Compound & Symmetry & Functional & Result \\
\hline
LiCd$_2$InSe$_4$ & I-42m & HSE06 & volume of the unit cell 442.8 Å³; number of atoms in the cell 16 \\
Co2TiSi & Fm-3m & PBE & volume of the unit cell (Z = 4) 190.1 Å³; volume per atom 11.88 Å³ \\
CaY$_2$Se$_4$ & P2/m & r2SCAN & volume of the unit cell 198.8 Å³; number of atoms in the cell 7; volume per atom 28.40 Å³ \\
Ca$_2$CrMoO$_8$ & I-4m2 & PBEsol & volume of the unit cell 339.8 Å³; number of atoms in the cell 24 \\
CdIn2GeAs4 & I-42m & MACE-MPA-0+D3(BJ) (machine-learned potential) & volume of the unit cell 433.5 Å³; number of atoms in the cell 16 \\
La$_2$ZnSb & Fm-3m & r²SCAN+rVV10 & volume of the unit cell 451.2 Å³; number of formula units Z 4; volume per atom 28.20 Å³ \\
HfWN2 & P-6m2 & PBE & volume of the unit cell (4 atoms) 44.19 Å³ \\
HgCdSn$_2$P$_4$ & I-4 & r²SCAN+rVV10 & volume of the unit cell 402.6 Å³; number of formula units Z 2 \\